Computed values

Compound, Space group, System, Functional, Calculated band-gap energy [eV], measured
LaLuₓSc₁₋ₓO₃ (x = 0.5), Pnma, randomly mixed alloy, DFT-HSE06, 6.0, -
Sc2AlF9, P-3m1, "-2.4% biaxial strain in the (0001) plane, other dimensions held", AK13, 7.2, -
rhombohedral S₃Sc₂, R3̄c, -, DFT-r2SCAN, 1.9, S3Sc2 (Fddd): band gap = 2.78 eV
orthorhombic Ag₆Ca₃Sn₅, Immm, -, DFT-r2SCAN, 0.0, -
YMgB14, Imma, -, DFT-r2SCAN, 0.0, -
orthorhombic SbTi₅, Cmmm, -, DFT-r2SCAN, 0.0, -
tetragonal BiTi₂, I4/mmm, +1% biaxial strain in the (100) plane, HISS, 0.0, -
orthorhombic O₆SnTi₂, Pbcn, -, DFT-HSE06, 3.9, -
SiC, Pnma, -, DFT-HSE06, 3.3, SiC (phase not stated): band gap = 2.9 eV
rhombohedral CdN₂Ti, R3̄m, -, MVS, 1.1, -
orthorhombic PdTi₂, Fmmm, -, DFT-PBEsol, 0.0, -
orthorhombic Bi₂CsLiMg₃Se, Aem2, -, r²SCAN+rVV10, 1.5, -
Sillén-type BaBiBrO₂, Cmcm, -, DFT-HSE06, 4.2, -
Zr3Al3C5, P63/mmc, -, DFT-r2SCAN, 0.0, "band gap = 0 eV (metallic, no gap)"
tetragonal La₂Rh₄Sb₃Sn, P4̄m2, -, DFT-r2SCAN, 0.0, -
tetragonal Al₃As₂CuSe₂, P4̄m2, -, SCAN0, 2.9, -
triclinic InO₁₂Sn₃Tl₃, P1̄, -, DFT-HSE06, 1.6, -
GaSb, -, -, DFT-HSE06, 0.8, band gap = 0.67 eV (direct)
monoclinic Np₂Rb₂Se₆Sn, C2/m, -, DFT-HSE06, 1.4, -
monoclinic Cl₉Cs₃InV₂, C2/m, -, DFT-HSE06, 0.9, -
δ-S₃Y₂, -, on the r2SCAN structure, HSE06 with spin-orbit coupling, 2.4, band gap = 2.58 eV (monoclinic)
monoclinic C₄SiTa₂Ti, P2/m, on the lattice of TiAlTa2C4, DFT-HSE06, 0.0, -
tetragonal GeSi₂ (110), I4₁/amd, "12.4 Å film, hydrogen-capped", DFT-HSE06, 1.7, -
triclinic Mg₅O₁₅Ta₄, P1, -, DFT-HSE06, 5.3, -
triclinic GdO₁₂Sc₃Y₂, P1, -, DFT-HSE06, 5.4, -
orthorhombic Nb, Fddd, +0.75% biaxial strain in the (010) plane, WC, 0.0, "unstrained Nb (phase not stated): band gap = 0 eV (a metal, no gap)"
Ag2SnTe2, C2/c, -, DFT-HSE06, 0.6, -
tetragonal AsMgNa, P4/nmm, -, DFT-HSE06, 1.8, -
orthorhombic B₁₄MgMn, Imma, -, DFT-HSE06, 0.8, -
cubic In₃MgO, Pm3̄m, -, TM, 0.0, -
monoclinic Co₄MnPd (110), P2/m, 4.4 Å film, DFT-HSE06, 0.0, -
InN (101̄0), -, 12.3 Å film, DFT-HSE06, 0.9, "bulk InN (wurtzite, P63mc): band gap = 0.7 eV (298 K, approximate)"